Simulation summary

chalcopyrite silver indium diselenide by HSEsol => unit cell volume (16 atoms) 434.7 Å³
CsN$_2$V [Fd-3m] by SevenNet-0 (machine-learned potential) => conventional cell volume 591.5 Å³, number of atoms in the cell 32